Calculated properties

With r2SCAN+rVV10, we obtain for K7O2Cl3 in I4/mmm an n-type DOS effective mass of 0.49 m0, a conduction band effective density of states Nc at 300 K of 8.7e+18 cm⁻³, an energy difference between the first and second conduction bands of 0.79 eV, a hole effective mass mh* of 1.8 m0, a DOS effective mass m*_DOS (holes) of 5.4 m0 and an effective DOS Nv (T = 300 K) of 3.1e+20 cm⁻³.